[r2SCAN+rVV10] La3CBr5 (P-1): V_zz(C) = -2.34 ×10²¹ V/m², carbon electric field gradient (EFG) asymmetry parameter = 0.03
[r2SCAN+rVV10] C6H13NO2 (P1): energy offset between the first and second valence bands = 0.02 eV
[DFT-r2SCAN] TlNbWO6 (Imma): nearest-neighbour W–O distance = 1.90 Å, nearest-neighbour Nb–O distance = 1.96 Å, nearest-neighbour Tl–O distance = 2.79 Å
[r2SCAN+rVV10] Hg30CuGdSe8S24 (Cm) (remark: the magnetic order is undecided): highest magnetic moment on any atom = 6.97 Bohr magnetons, magnetization = 0.05 T, magnetic energy difference ΔE = E_other − E_FM (lowest-energy other order) = 0.0 meV per magnetic atom
[SOGGA] alpha-PbO2-type SnO2 (Pbcn), -1.5% biaxial strain in the (100) plane: average electron effective mass = 0.18 m0 [measured: unstrained SnO2 (P42/mnm): electron mass = 0.3 m_e (density-of-states)]
[r2SCAN+U] FeSr2As2O6 (C2/m): Curie–Weiss temperature = 2.8 K
[r2SCAN+U] Cr12Ni8TlCs7O48 (R3): cell volume per atom = 14.8 Å³/atom
[DFT-HSE06] FeCaBaF7 (P2/c): calculated band gap = 5.27 eV
[DFT-r2SCAN] Pb3Ba5Cl (C2/m): mean Bader effective charge Q_B of Ba = 1.19 e, mean Bader effective charge Q_B of Pb = -1.69 e, mean Bader effective charge Q_B of Cl = -0.90 e
[DFT-r2SCAN] Y3Pd4Sn4 (Immm): V_zz(Pd) = -3.06 ×10²¹ V/m², palladium electric field gradient (EFG) asymmetry parameter = 0.33, size of the Pd NMR quadrupolar coupling C_Q = 48.8 MHz, frequency of the uppermost Pd NQR line = 14.4 MHz
[DFT-r2SCAN] Cu3HoBa2O6 (P4/mmm): enthalpy of formation = -2.15 eV atom⁻¹
[DFT-HSE06] melt-quenched amorphous zirconium-aluminum-oxygen (18.2 at.% Zr, 18.2 at.% Al and 63.6 at.% O), As_Al center, mean over sites (remark: this method missed its lab check; a learned potential made the glass; only 3 of 6 sites gave a value): vertical defect level above E_v, charge state +2 to +1 = 4.98 eV, E_c − E_vert(+2→+1) = 0.40 eV
[DFT-r2SCAN] Sn8GaLa2 (P4/mmm): D(E_F) with spin-orbit interaction = 0.51 per eV per atom
[MACE-MPA-0 (machine-learned potential)] ScCuSO (R3m): enthalpy of formation = -1.76 eV atom⁻¹
[r2SCAN+rVV10] PdGeSe3 (C2/m): Pd a-axis RMS displacement at 298 K = 0.136 Å, Pd rms displacement from equilibrium along b, ⟨u_b²⟩^(1/2), at 298 K = 0.087 Å, square root of the c-axis mean-square displacement (MSD) of Pd at 298 K = 0.112 Å, Ge a-axis RMS displacement at 298 K = 0.140 Å, Ge rms displacement from equilibrium along b, ⟨u_b²⟩^(1/2), at 298 K = 0.090 Å, square root of the c-axis mean-square displacement (MSD) of Ge at 298 K = 0.118 Å
[DFT-r2SCAN] CaZrB2O6 (R-3): strongest infrared line wavenumber = 1215 cm⁻¹, integrated intensity of the strongest infrared absorption band = 6409 km/mol, sum of infrared (IR) band intensities = 10778 km/mol, frequency of the highest polar LO mode = 1392 cm⁻¹